DFT results

* scandium zirconium nitride (Sc$_{5}$ZrN$_{4}$) (space group C2/m), temperature: 300: self-consistent phonons (a learned potential corrected by r²SCAN, on DFT's structure as the potential relaxed it when warm) S$_{vib}$ (300 K, SCPH, r2SCAN-corrected MLIP) 182 J/(mol K), minimum T with no imaginary phonon modes (SCPH + r²SCAN-corrected MLIP) 0.0 K, anharmonicity score at room temperature for classical nuclei from SCPH with an r²SCAN-corrected ML potential 0.15
* GeRuSe (space group Pmn2$_{1}$), temperature: 300: self-consistent phonons (a learned potential corrected by r²SCAN+rVV10, on DFT's structure as the potential relaxed it when warm) S$_{vib}$ (300 K, SCPH, r2SCAN-corrected MLIP) 85.8 J/(mol K), minimum T with no imaginary phonon modes (SCPH + r²SCAN-corrected MLIP) 0.0 K, anharmonicity score at room temperature for classical nuclei from SCPH with an r²SCAN-corrected ML potential 0.15
* lutetium scandium germanide (Lu$_{3}$Sc$_{2}$Ge$_{3}$) (space group P6$_{3}$/mcm), temperature: 300: self-consistent phonons (a learned potential corrected by r²SCAN, on DFT's structure as the potential relaxed it when warm) S$_{vib}$ (300 K, SCPH, r2SCAN-corrected MLIP) 292.8 J/(mol K), minimum T with no imaginary phonon modes (SCPH + r²SCAN-corrected MLIP) 0.0 K, anharmonicity score at room temperature for classical nuclei from SCPH with an r²SCAN-corrected ML potential 0.14
* Y$_{2}$O$_{4}$ (space group C2/m), temperature: 300: self-consistent phonons (a learned potential corrected by r²SCAN+rVV10, on DFT's structure as the potential relaxed it when warm) S$_{vib}$ (300 K, SCPH, r2SCAN-corrected MLIP) 111.6 J/(mol K), minimum T with no imaginary phonon modes (SCPH + r²SCAN-corrected MLIP) 0.0 K, anharmonicity score at room temperature for classical nuclei from SCPH with an r²SCAN-corrected ML potential 0.19
* potassium niobium sulfide (KNbS$_{2}$) (space group P6$_{3}$/mmc), temperature: 300: self-consistent phonons (a learned potential corrected by r²SCAN, on DFT's structure as the potential relaxed it when warm) S$_{vib}$ (300 K, SCPH, r2SCAN-corrected MLIP) 104.8 J/(mol K), minimum T with no imaginary phonon modes (SCPH + r²SCAN-corrected MLIP) 0.0 K, anharmonicity score at room temperature for classical nuclei from SCPH with an r²SCAN-corrected ML potential 0.16
* strontium cadmium arsenide (SrCd$_{2}$As$_{2}$) (space group P$\bar{3}$m1), temperature: 300: self-consistent phonons (a learned potential corrected by r²SCAN+rVV10, on DFT's structure as the potential relaxed it when warm) S$_{vib}$ (300 K, SCPH, r2SCAN-corrected MLIP) 206.5 J/(mol K), minimum T with no imaginary phonon modes (SCPH + r²SCAN-corrected MLIP) 0.0 K, anharmonicity score at room temperature for classical nuclei from SCPH with an r²SCAN-corrected ML potential 0.25